Calculated properties

According to r²SCAN, tetragonal TiMo5Si2 (space group P-4m2) has a Drude plasma energy ħΩ_p of 4.52 eV, a root-mean-square Fermi velocity of 5.15 ×10⁵ m/s, a figure of merit ρ_0λ of 12.7 ×10⁻¹⁶ Ω m², a minimum plasma frequency of 4.01 eV, a maximum plasma frequency of 4.76 eV and a resistivity scaling figure of merit ρλ for the best axis of 11.6 ×10⁻¹⁶ Ω m². At the r²SCAN level, monoclinic ScZrC (space group C2/m) shows a Drude plasma energy ħΩ_p of 3.01 eV, a root-mean-square Fermi velocity of 3.08 ×10⁵ m/s, a figure of merit ρ_0λ of 17.8 ×10⁻¹⁶ Ω m², a minimum plasma frequency of 1.73 eV, a maximum plasma frequency of 3.57 eV and a resistivity scaling figure of merit ρλ for the best axis of 13.0 ×10⁻¹⁶ Ω m². According to r²SCAN, Sr2Ca2Ag15 (space group R-3m) has a Drude plasma energy ħΩ_p of 4.79 eV, a root-mean-square Fermi velocity of 7.03 ×10⁵ m/s, a figure of merit ρ_0λ of 15.9 ×10⁻¹⁶ Ω m², a minimum plasma frequency of 4.69 eV, a maximum plasma frequency of 4.84 eV and a resistivity scaling figure of merit ρλ for the best axis of 15.4 ×10⁻¹⁶ Ω m². At the r²SCAN+rVV10 level, Ca3SbP (space group Pmma) shows a Drude plasma energy ħΩ_p of 0.33 eV, a root-mean-square Fermi velocity of 2.44 ×10⁵ m/s, a minimum plasma frequency of 0.18 eV, a maximum plasma frequency of 0.39 eV and a resistivity scaling figure of merit ρλ for the best axis of 943 ×10⁻¹⁶ Ω m². At the r²SCAN level, rhombohedral Hf2CSb (space group R-3m) shows a Drude plasma energy ħΩ_p of 4.98 eV, a root-mean-square Fermi velocity of 6.08 ×10⁵ m/s, a figure of merit ρ_0λ of 12.7 ×10⁻¹⁶ Ω m², a minimum plasma frequency of 2.90 eV, a maximum plasma frequency of 5.75 eV and a resistivity scaling figure of merit ρλ for the best axis of 9.72 ×10⁻¹⁶ Ω m². At the r²SCAN level, orthorhombic CaPdSi2 (space group Cmcm) shows a Drude plasma energy ħΩ_p of 5.09 eV, a root-mean-square Fermi velocity of 7.60 ×10⁵ m/s, a figure of merit ρ_0λ of 14.8 ×10⁻¹⁶ Ω m², a minimum plasma frequency of 3.84 eV, a maximum plasma frequency of 5.86 eV and a resistivity scaling figure of merit ρλ for the best axis of 10.9 ×10⁻¹⁶ Ω m². According to r²SCAN, Ti2MoSn (space group P4/mmm) has a Drude plasma energy ħΩ_p of 3.30 eV, a root-mean-square Fermi velocity of 3.87 ×10⁵ m/s, a figure of merit ρ_0λ of 18.8 ×10⁻¹⁶ Ω m², a minimum plasma frequency of 3.10 eV, a maximum plasma frequency of 3.67 eV and a resistivity scaling figure of merit ρλ for the best axis of 16.5 ×10⁻¹⁶ Ω m². At the r²SCAN level, monoclinic Y4Ta2Ga3C3 (space group C2/c) shows a Drude plasma energy ħΩ_p of 2.39 eV, a root-mean-square Fermi velocity of 3.91 ×10⁵ m/s, a figure of merit ρ_0λ of 34.3 ×10⁻¹⁶ Ω m², a minimum plasma frequency of 1.46 eV, a maximum plasma frequency of 2.81 eV and a resistivity scaling figure of merit ρλ for the best axis of 25.0 ×10⁻¹⁶ Ω m². At the r²SCAN level, hexagonal La10Sn3Ge3 (space group P-62m) shows a Drude plasma energy ħΩ_p of 1.55 eV, a root-mean-square Fermi velocity of 2.10 ×10⁵ m/s, a figure of merit ρ_0λ of 48.0 ×10⁻¹⁶ Ω m², a minimum plasma frequency of 1.54 eV, a maximum plasma frequency of 1.57 eV and a resistivity scaling figure of merit ρλ for the best axis of 44.1 ×10⁻¹⁶ Ω m². According to r²SCAN+rVV10, monoclinic CoAuTe4 (space group P2/m) has a Drude plasma energy ħΩ_p of 2.26 eV, a root-mean-square Fermi velocity of 4.48 ×10⁵ m/s, a figure of merit ρ_0λ of 46.8 ×10⁻¹⁶ Ω m², a minimum plasma frequency of 1.61 eV, a maximum plasma frequency of 2.62 eV and a resistivity scaling figure of merit ρλ for the best axis of 36.7 ×10⁻¹⁶ Ω m². At the r²SCAN level, trigonal Ta3Mn8Al (space group P3m1) shows a Drude plasma energy ħΩ_p of 1.20 eV, a root-mean-square Fermi velocity of 1.23 ×10⁵ m/s, a figure of merit ρ_0λ of 46.1 ×10⁻¹⁶ Ω m², a minimum plasma frequency of 1.14 eV, a maximum plasma frequency of 1.32 eV and a resistivity scaling figure of merit ρλ for the best axis of 39.3 ×10⁻¹⁶ Ω m². At the r²SCAN level, orthorhombic Sr3In3Sn2 (space group Cmcm) shows a Drude plasma energy ħΩ_p of 2.42 eV, a root-mean-square Fermi velocity of 3.85 ×10⁵ m/s, a figure of merit ρ_0λ of 35.5 ×10⁻¹⁶ Ω m², a minimum plasma frequency of 1.22 eV, a maximum plasma frequency of 2.90 eV and a resistivity scaling figure of merit ρλ for the best axis of 26.2 ×10⁻¹⁶ Ω m². According to r²SCAN, tetragonal CaScAuZn (space group P4mm) has a Drude plasma energy ħΩ_p of 4.34 eV, a root-mean-square Fermi velocity of 5.21 ×10⁵ m/s, a figure of merit ρ_0λ of 14.1 ×10⁻¹⁶ Ω m², a minimum plasma frequency of 3.30 eV, a maximum plasma frequency of 4.77 eV and a resistivity scaling figure of merit ρλ for the best axis of 12.3 ×10⁻¹⁶ Ω m². At the r²SCAN level, tetragonal ScZrAu4 (space group P4/mmm) shows a Drude plasma energy ħΩ_p of 3.43 eV, a root-mean-square Fermi velocity of 5.35 ×10⁵ m/s, a figure of merit ρ_0λ of 23.2 ×10⁻¹⁶ Ω m², a minimum plasma frequency of 1.78 eV, a maximum plasma frequency of 4.00 eV and a resistivity scaling figure of merit ρλ for the best axis of 17.0 ×10⁻¹⁶ Ω m². According to r²SCAN, trigonal YMgZn2Ga2 (space group P-3m1) has a Drude plasma energy ħΩ_p of 5.32 eV, a root-mean-square Fermi velocity of 8.62 ×10⁵ m/s, a figure of merit ρ_0λ of 15.4 ×10⁻¹⁶ Ω m², a minimum plasma frequency of 4.95 eV, a maximum plasma frequency of 6.00 eV and a resistivity scaling figure of merit ρλ for the best axis of 12.4 ×10⁻¹⁶ Ω m². According to r²SCAN+rVV10, orthorhombic CsRhUS3 (space group Cmcm) has a Drude plasma energy ħΩ_p of 1.49 eV, a root-mean-square Fermi velocity of 2.35 ×10⁵ m/s, a figure of merit ρ_0λ of 67.9 ×10⁻¹⁶ Ω m², a minimum plasma frequency of 0.10 eV, a maximum plasma frequency of 2.54 eV and a resistivity scaling figure of merit ρλ for the best axis of 23.5 ×10⁻¹⁶ Ω m². At the r²SCAN level, orthorhombic MoRh2Ir (space group Cmcm) shows a Drude plasma energy ħΩ_p of 5.12 eV, a root-mean-square Fermi velocity of 4.43 ×10⁵ m/s, a figure of merit ρ_0λ of 9.01 ×10⁻¹⁶ Ω m², a minimum plasma frequency of 4.75 eV, a maximum plasma frequency of 5.34 eV and a resistivity scaling figure of merit ρλ for the best axis of 7.89 ×10⁻¹⁶ Ω m². At the r²SCAN level, orthorhombic BaAlSn (space group Pnma) shows a Drude plasma energy ħΩ_p of 2.54 eV, a root-mean-square Fermi velocity of 5.54 ×10⁵ m/s, a figure of merit ρ_0λ of 44.7 ×10⁻¹⁶ Ω m², a minimum plasma frequency of 1.86 eV, a maximum plasma frequency of 2.82 eV and a resistivity scaling figure of merit ρλ for the best axis of 36.5 ×10⁻¹⁶ Ω m². At the r²SCAN level, rhombohedral Sc4PdZnAl2 (space group R-3m) shows a Drude plasma energy ħΩ_p of 3.23 eV, a root-mean-square Fermi velocity of 4.09 ×10⁵ m/s, a figure of merit ρ_0λ of 20.1 ×10⁻¹⁶ Ω m², a minimum plasma frequency of 3.19 eV, a maximum plasma frequency of 3.25 eV and a resistivity scaling figure of merit ρλ for the best axis of 19.8 ×10⁻¹⁶ Ω m². At the r²SCAN level, hexagonal Rb2LaF6 (space group P-62m) shows a Drude plasma energy ħΩ_p of 0.63 eV, a root-mean-square Fermi velocity of 0.48 ×10⁵ m/s, a figure of merit ρ_0λ of 65.4 ×10⁻¹⁶ Ω m², a minimum plasma frequency of 0.42 eV, a maximum plasma frequency of 0.91 eV and a resistivity scaling figure of merit ρλ for the best axis of 34.8 ×10⁻¹⁶ Ω m². At the r²SCAN level, tetragonal Y5AgAl4 (space group P4/mmm) shows a Drude plasma energy ħΩ_p of 2.86 eV, a root-mean-square Fermi velocity of 3.90 ×10⁵ m/s, a figure of merit ρ_0λ of 26.8 ×10⁻¹⁶ Ω m², a minimum plasma frequency of 1.95 eV, a maximum plasma frequency of 3.21 eV and a resistivity scaling figure of merit ρλ for the best axis of 20.9 ×10⁻¹⁶ Ω m². According to r²SCAN+U, KFeTc2O8 (space group C2/m) has a Drude plasma energy ħΩ_p of 1.20 eV, a root-mean-square Fermi velocity of 1.77 ×10⁵ m/s, a figure of merit ρ_0λ of 62.3 ×10⁻¹⁶ Ω m², a minimum plasma frequency of 0.40 eV, a maximum plasma frequency of 1.55 eV and a resistivity scaling figure of merit ρλ for the best axis of 36.4 ×10⁻¹⁶ Ω m². According to r²SCAN, monoclinic Ag5Ga7 (space group C2/m) has a Drude plasma energy ħΩ_p of 5.62 eV, a root-mean-square Fermi velocity of 8.46 ×10⁵ m/s, a figure of merit ρ_0λ of 14.3 ×10⁻¹⁶ Ω m², a minimum plasma frequency of 4.76 eV, a maximum plasma frequency of 6.71 eV and a resistivity scaling figure of merit ρλ for the best axis of 10.6 ×10⁻¹⁶ Ω m². At the r²SCAN level, orthorhombic Cr5Rh6Zn (space group Immm) shows a Drude plasma energy ħΩ_p of 3.20 eV, a root-mean-square Fermi velocity of 2.37 ×10⁵ m/s, a figure of merit ρ_0λ of 12.7 ×10⁻¹⁶ Ω m², a minimum plasma frequency of 2.95 eV, a maximum plasma frequency of 3.35 eV and a resistivity scaling figure of merit ρλ for the best axis of 11.5 ×10⁻¹⁶ Ω m². According to r²SCAN, orthorhombic TmRhGe (space group Pnma) has a Drude plasma energy ħΩ_p of 3.10 eV, a root-mean-square Fermi velocity of 4.34 ×10⁵ m/s, a figure of merit ρ_0λ of 23.2 ×10⁻¹⁶ Ω m², a minimum plasma frequency of 2.62 eV, a maximum plasma frequency of 3.56 eV and a resistivity scaling figure of merit ρλ for the best axis of 17.0 ×10⁻¹⁶ Ω m². At the r²SCAN level, SrSi (space group Pnma) shows a Drude plasma energy ħΩ_p of 1.97 eV, a root-mean-square Fermi velocity of 4.47 ×10⁵ m/s, a figure of merit ρ_0λ of 60.2 ×10⁻¹⁶ Ω m², a minimum plasma frequency of 1.44 eV, a maximum plasma frequency of 2.49 eV and a resistivity scaling figure of merit ρλ for the best axis of 40.7 ×10⁻¹⁶ Ω m². At the r²SCAN level, Pd5Ag2Au2 (space group P-1) shows a Drude plasma energy ħΩ_p of 4.40 eV, a root-mean-square Fermi velocity of 4.05 ×10⁵ m/s, a figure of merit ρ_0λ of 13.7 ×10⁻¹⁶ Ω m², a minimum plasma frequency of 3.81 eV, a maximum plasma frequency of 4.86 eV and a resistivity scaling figure of merit ρλ for the best axis of 11.7 ×10⁻¹⁶ Ω m². According to r²SCAN, monoclinic Sr2HfNbO6 (space group C2/m) has a Drude plasma energy ħΩ_p of 2.36 eV, a root-mean-square Fermi velocity of 3.20 ×10⁵ m/s, a figure of merit ρ_0λ of 29.4 ×10⁻¹⁶ Ω m², a minimum plasma frequency of 1.61 eV, a maximum plasma frequency of 2.85 eV and a resistivity scaling figure of merit ρλ for the best axis of 20.8 ×10⁻¹⁶ Ω m². According to r²SCAN, monoclinic Mn5Ge3 (space group C2/c) has a Drude plasma energy ħΩ_p of 3.17 eV, a root-mean-square Fermi velocity of 3.15 ×10⁵ m/s, a figure of merit ρ_0λ of 19.6 ×10⁻¹⁶ Ω m², a minimum plasma frequency of 3.02 eV, a maximum plasma frequency of 3.30 eV and a resistivity scaling figure of merit ρλ for the best axis of 19.2 ×10⁻¹⁶ Ω m². According to r²SCAN, orthorhombic BaAuInSn2 (space group Imm2) has a Drude plasma energy ħΩ_p of 4.05 eV, a root-mean-square Fermi velocity of 7.56 ×10⁵ m/s, a figure of merit ρ_0λ of 24.1 ×10⁻¹⁶ Ω m², a minimum plasma frequency of 3.40 eV, a maximum plasma frequency of 4.86 eV and a resistivity scaling figure of merit ρλ for the best axis of 17.7 ×10⁻¹⁶ Ω m². According to r²SCAN, orthorhombic Y3Cu (space group Immm) has a Drude plasma energy ħΩ_p of 3.05 eV, a root-mean-square Fermi velocity of 3.30 ×10⁵ m/s, a figure of merit ρ_0λ of 18.8 ×10⁻¹⁶ Ω m², a minimum plasma frequency of 2.43 eV, a maximum plasma frequency of 3.43 eV and a resistivity scaling figure of merit ρλ for the best axis of 15.9 ×10⁻¹⁶ Ω m². According to r²SCAN, monoclinic Ti4W2C3As3 (space group C2/c) has a Drude plasma energy ħΩ_p of 2.64 eV, a root-mean-square Fermi velocity of 3.45 ×10⁵ m/s, a figure of merit ρ_0λ of 26.9 ×10⁻¹⁶ Ω m², a minimum plasma frequency of 2.40 eV, a maximum plasma frequency of 2.83 eV and a resistivity scaling figure of merit ρλ for the best axis of 24.5 ×10⁻¹⁶ Ω m².